| formula | space group | method | result |
|---|---|---|---|
| MnCrO4H | Cc | r2SCAN+U | conventional cell volume (28 atoms) 237.7 Å³ |
| FeB-type ZrSi | - | DFT-PBEsol | conventional cell volume 138.5 Å³; number of atoms in the cell 8; volume per atom 17.31 Å³ |
| MoCrNb2Ta8 | I4/mmm | DFT-PBEsol | conventional cell volume (24 atoms) 405.9 Å³ |
| Sn2NiCo6Si2 | P3m1 | DFT-PBEsol | conventional cell volume (Z = 1) 135.9 Å³ |
| RhSb3Se8 | R-3m | r2SCAN+D3(BJ) | conventional cell volume (hexagonal axes) 895.1 Å³; number of formula units Z 3; volume per atom 24.86 Å³ |
| Hg27SeS26 | F-43m | HSEsol | conventional cell volume 5432 Å³; number of formula units Z 4 |
| ZrS2 | P63mc | DFT (LDA) | conventional cell volume 129.0 Å³; number of formula units Z 2; volume per atom 21.50 Å³ |
| AgCa2O3 | C2/m | DFT-r2SCAN | conventional cell volume (Z = 2) 161.6 Å³ |